Calculated properties

## sphalerite ZnTe, (N_Te + Va_Te) complex
HSE06 results
remark: N_Te–v_Te can rearrange into a lower defect; shallow levels aren't counted
most positive stable charge state: 1 e